HSE06 gives the (11-20) surface of trigonal Al2B2P3As (#156) (d_slab = 7.0 Å) a surface energy σ of 0.38 J m-2.
r2SCAN+rVV10 predicts that rocksalt yttrium monobismuthide (remark: metallic, and in good metals electrons carry most of the heat) has a κ_e at 300 K (Wiedemann–Franz, r2SCAN) of 28 W/m·K, a ratio of bulk to shear moduli (K/G) of 1.62, a longitudinal sound velocity of 3.73 km/s, a transverse speed of sound of 2.17 km/s, an average speed of sound of 2.41 km/s, a Debye temperature (Θ_D) of 228 K and a minimum lattice contribution to the thermal conductivity of 0.45 W/m·K.
r²SCAN predicts that tetragonal Sc2ZrAgO (#123) has a dip position in the reflection spectrum of 580 nm and a reflectance R(λ_dip) of 49 %.
r2SCAN+rVV10 gives rhombohedral Ba2PdCu (#160) a D_calc of 5.11 g cm⁻³, a ΔE vs. competing phases of 14 meV per atom, a crystal binding energy relative to isolated atoms of 3.55 eV atom⁻¹ and a density of states at the Fermi energy of 0.96 per eV per atom.
r2SCAN+rVV10 gives monoclinic Ba6RhTe2I3 (#12) a zz component of the Rh electric-field-gradient tensor in its principal axis system of -15.3 ×10²¹ V/m², an electric field gradient asymmetry η at the rhodium nucleus of 0.28, a zz component of the Te electric-field-gradient tensor in its principal axis system of 1.80 ×10²¹ V/m² and an electric field gradient asymmetry η at the tellurium nucleus of 0.88.
r2SCAN+rVV10 gives tetragonal Cs4HfSe4 (#121) a zz component of the Cs electric-field-gradient tensor in its principal axis system of 5.75 ×10²¹ V/m², an electric field gradient asymmetry η at the cesium nucleus of 0.11, a magnitude of the Cs quadrupole coupling constant of 0.477 MHz, a highest-frequency Cs NQR line of 0.102 MHz, a zz component of the Hf electric-field-gradient tensor in its principal axis system of -1.23 ×10²¹ V/m² and an electric field gradient asymmetry η at the hafnium nucleus of 0.00.
r²SCAN predicts that orthorhombic NaPtPb2 (#63) has a formation energy from the elements of -0.35 eV atom⁻¹.
r²SCAN gives orthorhombic CuGaTeS (#24) (remark: without LO-TO splitting) a top zone-centre optical mode of 302 cm-1.
LDA predicts that cubic calcium fluorotitanate (#225) has a min. optical phonon freq. at Γ (imag. as negative) of -26.79 cm-1.
r2SCAN + spin-orbit coupling gives orthorhombic K2CdI2Br2 (#40) a spin-splitting energy ΔE (VB) of 29 meV, a k-linear spin-splitting coefficient of the valence band of 0.15 eV Å, a magnitude of the conduction-band spin splitting of 0.00 meV and a conduction-band spin-splitting coefficient α of 0.10 eV Å.
r2SCAN shifted to the HSE06 gap predicts that monoclinic Cs4YF7 (#12) has a refractive index at 589 nm for light polarized along b of 1.47, a refractive index (589 nm, 46° from c) of 1.48 and a refractive index for 589 nm light polarised at an angle of 12° to the a-axis of 1.48.
r2SCAN+rVV10 predicts that fcc copper(100) deposited on rhombohedral indium fluoride (10-14), fit 2 (remark: this method failed a lab check: work of separation) has an interfacial work of separation of 1.23 J m-2.
r2SCAN+U shifted to the HSE06 gap gives BaUMoO6 (C2/c) a static refractive index n(0) of 2.11, an ion-clamped dielectric constant of 4.44, a refractive index n (λ = 589 nm) of 2.27, a long-wavelength birefringence of 0.275, a 589 nm birefringence of 0.468 and an absorption threshold for vertical transitions at α = 1 μm⁻¹ of 2.01 eV.
PBE+D3 gives tetragonal EuPd2Si2 (#139) (remark: in its own antiferromagnetic order) a net magnetic moment μ of 0.00 μB/atom.
r²SCAN predicts that tetragonal TiIr2Cu (#123) has a N(E_F) of 0.76 per eV per atom.
r²SCAN gives trigonal Cs2Pb2Si2O7 (#164) an energy above hull (E_hull) of 0.0 meV per atom, a crystal binding energy relative to isolated atoms of 5.11 eV atom⁻¹, a D_calc of 5.78 g cm⁻³ and an energy of formation including the spin-orbit interaction of -2.288 eV atom⁻¹.